{"compound": "Sn3Si3P8", "space_group": "#174", "method": "PBEsol", "volume of the conventional unit cell [Å³]": 344.4, "number of formula units Z": 1}
{"compound": "Mg30ZnFeO32", "space_group": "P4/mmm", "method": "r2SCAN+U", "volume of the conventional unit cell [Å³]": 597.8, "number of formula units Z": 1}
{"compound": "L10 CuAu", "method": "PBEsol", "volume of the conventional unit cell (Z = 1) [Å³]": 28.47}
{"compound": "hexagonal germanium selenide", "method": "rVV10", "volume of the conventional unit cell [Å³]": 203.3, "number of atoms in the cell": 8}
{"compound": "Ti5C6", "space_group": "#65", "method": "PBEsol", "volume of the conventional unit cell (Z = 2) [Å³]": 212.2}
{"compound": "CaBaTe2", "space_group": "#160", "method": "PBEsol", "volume of the conventional unit cell (hexagonal axes) [Å³]": 435.1, "number of formula units Z": 3}
{"compound": "TiTa5C6", "space_group": "#12", "method": "PBEsol", "volume of the conventional unit cell [Å³]": 259.4, "number of atoms in the cell": 24}
{"compound": "Al3C", "space_group": "P-3m1", "method": "r2SCAN", "volume of the conventional unit cell [Å³]": 53.48, "number of formula units Z": 1}
{"compound": "WMo2Ni", "space_group": "I4/mmm", "method": "r2SCAN", "volume of the conventional unit cell [Å³]": 116.2, "number of atoms in the cell": 8}
{"compound": "VZrC2", "space_group": "#166", "method": "PET-OMAD-S (machine-learned potential)", "volume of the conventional unit cell (hexagonal axes) [Å³]": 127.1, "number of atoms in the cell": 12, "volume per atom [Å³]": 10.59}
{"compound": "AlMgLaTe4", "space_group": "#82", "method": "r2SCAN+rVV10", "volume of the conventional unit cell [Å³]": 449.3, "number of atoms in the cell": 14}
{"compound": "Pb2OS", "space_group": "#166", "method": "MACE-MPA-0 (machine-learned potential)", "volume of the conventional unit cell (hexagonal axes, 12 atoms) [Å³]": 266.7}